DFT results

Task: estimate the r²SCAN+rVV10 result for sodium calcium ruthenium chloride (Na2CaRuCl8) (space group P2/m, monoclinic).
Answer: principal EFG component Vzz at the Na site 0.51 ×10²¹ V/m², Na-site field-gradient asymmetry parameter 0.53, size of the Na NMR quadrupolar coupling CQ 1.29 MHz, max. NQR freq. (Na) 0.677 MHz, principal EFG component Vzz at the Ca site -4.54 ×10²¹ V/m² and Ca-site field-gradient asymmetry parameter 0.76